Computed values

| Formula | Symmetry | Method | Result |
|---|---|---|---|
| wurtzite ZnS | P63mc | PBEsol | volume of the conventional unit cell (4 atoms) 76.83 Å³ |
| Hf2CSi | R-3m, No. 166 | PET-OMAD-S (machine-learned potential) | volume of the conventional unit cell (hexagonal axes, Z = 3) 183.1 Å³ |
| Ba4BiZr2SbO12 | R3, No. 146 | r2SCAN | volume of the conventional unit cell (hexagonal axes, Z = 3) 919.2 Å³ |
| Ca2SbVO6 | P21/c, No. 14 | CHGNet 0.3.0 (machine-learned potential) | volume of the conventional unit cell (Z = 2) 244.2 Å³ |
| HfTa2C | Cmmm, No. 65 | SG4 | volume of the conventional unit cell 125.8 Å³; number of atoms in the cell 8 |
| spinel LiTi2O4 | Fd-3m | PET-OMat-S (machine-learned potential) | volume of the conventional unit cell 605.1 Å³; number of formula units Z 8 |
| V12Pt3Al | Pmmm, No. 47 | r2SCAN | volume of the conventional unit cell (16 atoms) 218.4 Å³ |
| MnFePt2 | P4/mmm, No. 123 | r2SCAN | volume of the conventional unit cell (Z = 1) 57.12 Å³ |
| AlZr4Se8 | F-43m, No. 216 | r2SCAN | volume of the conventional unit cell (Z = 4) 1275 Å³ |
| Ca2Hg2Zn3S7 | Cm, No. 8 | PBEsol | volume of the conventional unit cell 663.0 Å³; number of formula units Z 2; volume per atom 23.68 Å³ |
| InGa2Al3As4BiSb | Cm, No. 8 | SOGGA | volume of the conventional unit cell (24 atoms) 617.5 Å³ |
| ordered Mg0.25Hg0.75Se0.25Te0.75 | Pmm2, No. 25 | r2SCAN | volume of the conventional unit cell (8 atoms) 266.0 Å³; volume per atom 33.25 Å³ |